{"compound": "Ta₂Zr₃Nd", "space_group": "P4/nmm", "method": "DFT-r2SCAN", "unit-cell volume [Å³]": 1673, "number of formula units Z": 12}